{"formula": "Cs2RhCl5", "sg": "P4/mmm", "xc": "HSE06", "remark": "doubtful: it includes the strain energy of another functional's geometry", "formation energy from the elements [eV per atom]": -1.48}
{"formula": "AuHfTiO5", "sg": "Pmmn, No. 59", "xc": "r2SCAN+U", "formation energy from the elements [eV per atom]": -2.57}
{"formula": "FeIrSb6", "sg": "C2/m, No. 12", "xc": "r2SCAN+rVV10", "formation energy from the elements [eV per atom]": -0.17}
{"formula": "Sc2WMn6", "sg": "I4_1/amd, No. 141", "xc": "r2SCAN", "formation energy from the elements [eV per atom]": 0.02}
{"formula": "SrAg2SnS4", "sg": "I222", "xc": "r2SCAN+rVV10", "formation energy from the elements [eV per atom]": -0.88}
{"formula": "Sc2CrMn3", "sg": "P6_3/mmc, No. 194", "xc": "r2SCAN", "formation energy from the elements [eV per atom]": -0.10}
{"formula": "Ti2MoSi2", "sg": "C2/m, No. 12", "xc": "r2SCAN", "formation energy from the elements [eV per atom]": -0.34}
{"formula": "ZrNiSb", "sg": "Pnma, No. 62", "xc": "r2SCAN", "formation energy from the elements [eV per atom]": -0.69}